{"formula": "Y2Ga3Si2", "sg": "C2/m", "xc": "r2SCAN", "DOS(EF) [per eV per atom]": 0.25}
{"formula": "La2Mg6Sn3", "sg": "P-62m", "xc": "r2SCAN", "DOS(EF) [per eV per atom]": 0.17}